DFT results

According to DFT (r2SCAN), tetragonal Sc₂RuAl in P4/mmm, no. 123 has a shortest Sc–Al bond length of 2.84 Å and a shortest Sc–Ru bond length of 2.84 Å.